BaLaRu₂Ge₂ (P4mm) was studied in r2SCAN, where its worst-axis ρ0λ equals 29.1 ×10⁻¹⁶ Ω m².
ScAlN₂ (110) [wurtzite (10-10)] with an AlF₃ (101̄4) overlayer was studied in r2SCAN+rVV10, where its ideal work of separation (W_sep) equals 2.45 J m-2, its minimum atom–atom distance between film and substrate equals 1.78 Å and its interface dipole potential equals 5.20 eV.
Within r2SCAN, hafnia (Pbcn) is found to have a splitting of the top two valence bands of 0.00 eV.
NiCrV₄O₁₂ (P1) was studied in r2SCAN+U, where its phonon free energy at 50 K equals 74 meV per atom, its phonon free energy at 100 K equals 72 meV per atom, its phonon free energy at 200 K equals 63 meV per atom, its phonon free energy at 298 K equals 46 meV per atom, its phonon free energy at 600 K equals -38 meV per atom and its phonon free energy at 1000 K equals -204 meV per atom.
Within r2SCAN, Ti₃SiCN (P3̄m1) is found to have a width of the hyperbolic region of 0.00 eV and an average interband contribution to Im(ε) in the 800–2500 nm range of 45.
PdPbSe (Pca2₁) was studied in PBEsol, where its cell volume per atom equals 21.7 Å3/atom.
Within PET-MAD-S 1.6+D3(BJ) (machine-learned potential), ordered In₀.₅Al₀.₅P₀.₂₅As₀.₇₅ (P4̄m2) (+2% (110) biaxial strain) (remark: without LO-TO splitting) is found to have a top zone-centre optical mode of 380 1/cm.
Ba₂GdInTe₅ (Cmc2₁) was studied in LAK, where its E_form equals -1.47 eV per atom.
Within r2SCAN, CdZn₃Hg₂S₅Se (Cm) (+3.6% (001) biaxial strain) is found to have a calculated min. direct gap of 0.759 eV.
Within HSE06 + spin-orbit coupling, n-type conduction in beta-calcium nitride is found to have a maximum S²σ/τ at 300 K of 2.2 ×10¹⁰ W/(m K² s), a maximum S²σ/τ at 600 K of 6.1 ×10¹⁰ W/(m K² s) and a maximum S²σ/τ at 900 K of 11 ×10¹⁰ W/(m K² s).
PaSc2Os3 (P-3m1) was studied in r2SCAN, where its unscreened plasma frequency equals 5.05 eV, its root mean square (RMS) electron velocity on the Fermi surface equals 7.89 ×10⁵ m/s, its ρλ equals 15.5 ×10⁻¹⁶ Ω m², its minimum plasma energy ħω_p equals 4.88 eV, its ωp,max equals 5.37 eV and its best-axis ρλ equals 13.6 ×10⁻¹⁶ Ω m².
Within r2SCAN+rVV10, Mo0.25W0.75Te2 on MoS2 is found to have an interface binding energy of 17.7 meV/Å^2, an interlayer spacing of 3.63 Å and an interface dipole energy of -0.110 eV.